* ZrTi2V (space group P4/mmm): r2SCAN resistivity times mean free path along worst axis 15.4 ×10⁻¹⁶ Ω m²
* Ba5ZrN4F2 (space group Amm2): r²SCAN + spin-orbit coupling (remark: The undoped crystal's own electrons and holes change the coefficient by 10 μV/K or more up to 10¹⁸ per cm³ at 900 K, and the second set's often at heavier doping and lower temperature too. Those values hang on the gap, and on giving electrons and holes the same relaxation time. r2SCAN usually makes a gap too narrow. HSE06 gives these bands a gap of 1.81 eV) undoped conductivity over relaxation time (900 K) 0.0028 ×10¹⁸ per Ω m s
* La4Zr3O12 (space group P1): r2SCAN (remark: signs depend on the cell's orientation) piezoelectric stress coefficient (e11) 0.92 C/m², piezoelectric stress coefficient (e12) 0.65 C/m², piezoelectric stress coefficient (e13) 1.36 C/m², piezoelectric stress coefficient (e14) -0.18 C/m², piezoelectric stress coefficient (e15) -0.77 C/m², piezoelectric stress coefficient (e16) 0.01 C/m²
* CsBrCl2 (space group R-3m): r2SCAN formation energy -1.31 eV/atom
* GaSe (space group C2/m): r²SCAN+rVV10 bulk over shear modulus 1.63, longitudinal sound speed 3.22 km/s, transverse sound speed 1.87 km/s, mean sound speed 2.07 km/s, Debye temperature 212 K, minimum lattice thermal conductivity 0.46 W/(m K); vs experiment: GaSe (hexagonal, P63/mmc): Debye temperature = 190 K (0 K)
* CsCuUSe3(001) surface (space group Cmcm), half a layer of CsCuSe termination above Se, from the bulk band edges: r²SCAN+rVV10 surface ionization energy 4.13 eV
* PtPbAsO6 (space group P312): HSE06 formation energy -0.88 eV/atom
* Sr3Ga2As4 (space group C2/c): r²SCAN+rVV10 energy above hull 0.0 meV/atom, cohesive energy 3.74 eV/atom, density 4.86 g/cm³; vs experiment: density = 4.847 g/cm³ (single crystal, 200 K, calculated from X-ray cell)
* BaCa2Se3 (space group P-3m1): r²SCAN+rVV10 distance to the next valence band 0.03 eV
* Rb2CeSb2O6 (space group C2/m): r²SCAN+rVV10 mean Bader basin volume (Rb) 24.7 Å³, mean Bader basin volume (Ce) 15.8 Å³, mean Bader basin volume (Sb) 28.7 Å³, mean Bader basin volume (O) 17.2 Å³
* SrPdGeO5 (space group C2/c): r2SCAN quadrupole coupling size (Ge) 12.4 MHz, highest NQR line (Ge) 2.07 MHz
* Ba6Tc5O18 (space group R-3m), double counting: following, bands: r2scan, kelvin: 600: r²SCAN+DMFT at 600 K, paramagnetic paramagnet's gap by DMFT 0.0 eV, largest instantaneous local moment along one axis by DMFT 2.42 μB
* La5As4Se (space group Immm): r²SCAN+rVV10 daylight through a 10 nm film 47 %, width of hyperbolic range 0.00 eV, mean interband ε2 from 800 to 2500 nm 0.66
* C20H22Ag2F12O4S4 (space group P-1): r²SCAN+rVV10 electrons per atom (filled shells, O 2p) 4.7, band centre from the valence band top (filled shells, O 2p) -3.78 eV, electrons per atom (filled shells, S 3p) 4.0, band centre from the valence band top (filled shells, S 3p) -3.09 eV, electrons per atom (filled shells, F 2p) 5.1, band centre from the valence band top (filled shells, F 2p) -6.53 eV
* HfZr2Rh (space group Cmcm): r2SCAN unscreened plasma energy of free electrons 3.19 eV, least unscreened plasma energy over polarisations 2.93 eV, lowest plasmon 13.97 eV, plasmonic quality −ε1/ε2 at 633 nm 0.18, sunlight absorbed by an opaque piece 38 %, daylight through a 10 nm film 20 %
* Li6PaO6 (space group R-3m): r2SCAN net spin moment (with spin-orbit coupling) 0.62 μB per formula unit